At the HSE06+D3 level, PtGa$_{2}$SiS$_{6}$ in P$\bar{1}$ shows a magnetic moment of 0.0 μ_B/atom.

According to DFT (r2SCAN), GdPdIn in P$\bar{6}$2m has a magnetic moment of 2.5 μ_B/atom.

According to r2SCAN+U+rVV10, TiF in P3m1 has a magnetic moment of 0.0 μ_B/atom.

At the r2SCAN+rVV10 level, LiCdIn$_{3}$Bi$_{4}$ in P$\bar{4}$3m shows a magnetic moment of 0.0 μ_B/atom.

At the DFT (r2SCAN) level, Fe$_{4}$Ni$_{3}$Pt$_{4}$ in Immm shows a magnetic moment of 1.5 μ_B/atom.

According to DFT (r2SCAN), CeNiSi$_{2}$ in Cmcm has a magnetic moment of 0.0 μ_B/atom.

According to DFT (r2SCAN), Mn$_{3}$Ni$_{4}$Ga in P4/mmm (remark: the magnetic order is undecided) has a magnetic moment of 1.8 μ_B/atom.

According to DFT (r2SCAN), Li$_{6}$CdGe$_{3}$Te$_{2}$Se$_{4}$S$_{4}$ in Pc has a magnetic moment of 0.0 μ_B/atom.